Simulation summary

TaWMo2C4 [No. 156]; LDA; volume of the unit cell: 81.86 Å³; number of atoms in the cell: 8
BiCu15CdZn8Ge7S32 [No. 1]; r2SCANh; volume of the unit cell (Z = 1): 1224 Å³
KRbZnSe2 [No. 46]; HSE; volume of the unit cell: 628.9 Å³; number of atoms in the cell: 20
TaNbV4 [No. 216]; WC; volume of the unit cell: 353.1 Å³; number of formula units Z: 4
perovskite sodium magnesium trifluoride [No. 62]; GGA-PBEsol; volume of the unit cell (Z = 4): 224.9 Å³
PaMgCSb [No. 129]; r²SCAN; volume of the unit cell (Z = 2): 169.6 Å³; volume per atom: 21.20 Å³
L10 VPt; r²SCAN; volume of the unit cell: 28.00 Å³; number of formula units Z: 1
ordered ScBr2I0.5Cl0.5 [No. 8]; LDA; volume of the unit cell (16 atoms): 460.8 Å³